DFT results

| formula | symmetry | theory | excess enthalpy over a mechanical mixture of P63/mmc SrPdSb and P63/mmc SrPdAs [meV/atom] |
|---|---|---|---|
| Sr2Pd2SbAs | C2/m | optB88-vdW | 5.467 |